When Ba₃ZrTi₂O₉ (Pmm2, #25) is calculated with PET-OMAD-S (machine-learned potential), the unit-cell volume (Z = 1) is 201.8 Å³. When wurtzite boron nitride is calculated with PBE, the conventional cell volume is 23.85 Å³ and the number of atoms in the cell is 4. We ran PBE on rock-salt sodium fluoride (Fm-3m, #225) and found that its unit cell volume is 104.9 Å³, its number of formula units Z is 4 and its volume per atom is 13.11 Å³. When KFeOS (Cmcm, #63) is calculated with r²SCAN, the unit cell volume is 306.9 Å³ and the number of atoms in the cell is 16. We ran SevenNet-0+D3(BJ) (machine-learned potential) on γ-CuI (F-43m) and found that its unit-cell volume (8 atoms) is 211.5 Å³. When Ta₃TiV₂N₆ (P-6, #174) is calculated with LDA, the unit cell volume is 120.6 Å³ and the number of atoms in the cell is 12. We ran r²SCAN on Ta2Co (I4/mcm) and found that its unit cell volume (Z = 4) is 183.5 Å³. When ScPdCu (Cmcm, #63) is calculated with MACE-MPA-0 (machine-learned potential), the volume of the conventional unit cell is 200.1 Å³, the number of formula units Z is 4 and the volume per atom is 16.68 Å³. When BaPd₅In₂ (Immm, #71) is calculated with r²SCAN, the volume of the conventional unit cell is 330.6 Å³ and the number of formula units Z is 2. We ran PBEsol on Sc₆AlSnC₂ (Fm-3m, #225) and found that its conventional cell volume is 717.2 Å³ and its number of formula units Z is 4. We ran r2SCAN+U on Er2Mn2O7 (Fd-3m) and found that its unit cell volume is 954.8 Å³, its number of formula units Z is 8 and its volume per atom is 10.85 Å³. When TaVMoC₂ (R3m, #160) is calculated with r²SCAN, the unit cell volume (hexagonal axes, Z = 3) is 171.6 Å³. We ran r²SCAN on Th₄CHS (Imma, #74) and found that its volume of the conventional unit cell (28 atoms) is 659.4 Å³. We ran GFN1-xTB (tight binding) on CoNiSi₄ (P4/mmm, #123) and found that its cell volume V is 84.92 Å³, its number of formula units Z is 1 and its volume per atom is 14.15 Å³. When Mn₆PtNiN₂ (P4/mmm, #123) is calculated with PET-OMat-S (machine-learned potential), the unit cell volume is 118.0 Å³ and the number of formula units Z is 1. When lithium hexafluoroarsenate(V) (C2/m, #12) is calculated with PBEsol, the cell volume V (16 atoms) is 203.8 Å³.